Within r2SCAN+U+rVV10, CoMoPoO6 (space group P21212) is found to have a total magnetic moment per atom of 0.00 μB per atom.